AgCu₂SnF₈ in C2/m | HSE06 | calculated E_gap: 0.16 eV
Sc₁₅Zr₂₁B₄C₃₆ in P4mm | r²SCAN | mean atomic volume: 12.8 Å³/atom
GeGa₂O₄ in Ama2 | r²SCAN | static dielectric constant: 9.2
K₂B₁₀O₁₄(OH)₄·H₂O in P-1 | r²SCAN shifted to the HSE06 gap | long-wavelength refractive index: 1.52 | ion-clamped dielectric constant: 2.30 | refractive index at 589 nm: 1.52 | static electronic birefringence: 0.064 | birefringence at 589 nm: 0.066 | Abbe number Vd: 84
Ni₂Ge₃O₈ in C2/m, temperature: 300 | Boltzmann equation in the hybrid HSE06 | phonon ⟨Γ/ω⟩ at 300 K (HSE06, BTE): 1.45 % | off-diagonal share of the lattice thermal conductivity at 300 K in an HSE06 BTE calculation: 2.32 %
CaI₂ in P-3m1 | HSE06+D3 | formation enthalpy: -1.82 eV per atom; vs measured: formation enthalpy = -537 kJ/mol, or -1.86 eV/atom (298 K)
BaPt₄As₆ in C2/c, at a temperature of 300 K | r²SCAN | size of cubic forces relative to harmonic forces in per cent for classical thermal motion: 13 | percentage of the inverse lifetime of heat-carrying phonons due to four-phonon collisions: 3 | Wigner coherence term as a percentage of total κL: 1
TlNd₃Te₂ in Pnma | r²SCAN | shear modulus: 30 GPa | Young modulus: 76 GPa
YNi2SiP in I4mm | MACE-MPA-0 (machine-learned potential) | incompressibility: 130 GPa
Y2ZnIn3 in Pmm2 | r²SCAN | formation enthalpy: -0.55 eV per atom
Ho₂RuIr₃ in P6₃/mmc | Meep, on r²SCAN | extinction ratio of the wire grid at 365 nm: 32.6 dB | optical transmission through the wire-grid polarizer (WGP) at 365 nm: 67 %
C₁₆H₃₂Cl₂Ga₂N₂O₂ in P-1 | r²SCAN+rVV10 | abs(CQ) for Ga: 97.5 MHz | highest ν_NQR(Ga): 50.4 MHz | electric field gradient Vzz at O: -13.3 ×10²¹ V/m² | (Vxx − Vyy)/Vzz at the O site: 0.84 | abs(CQ) for O: 8.21 MHz | highest ν_NQR(O): 2.23 MHz
CdMoPoO₆ in P-42₁m | r²SCAN+rVV10 | energy above hull (E_hull): 18 meV atom⁻¹ | cohesive energy: 4.67 eV per atom | calculated density: 6.80 g/cm3 | DFT+SOC formation energy: -1.617 eV per atom
Chevrel-phase CoMo₃S₄ in P-1 | GGA-PBEsol | incompressibility: 124 GPa
Ba₂ZrTiO₆(100) surface in Fm-3m, outermost layer Ba₂O₂, subsurface ZrTiO₄, from the bulk band edges | r²SCAN | surface EA: 0.70 eV
Ta5W4Cu in P4/mmm | r²SCAN | C_abs/V of a small sphere in water (400–700 nm): 13 μm²/μm³ | C_abs/V of a small sphere in water (700–1350 nm): 4.6 μm²/μm³